Q: What does r2SCAN+rVV10 give for Na2In2SeS3 (C2)?
A: The distance to the convex hull is 62 meV atom⁻¹, the cohesion energy is 3.47 eV per atom and the mass density is 3.53 g/cc.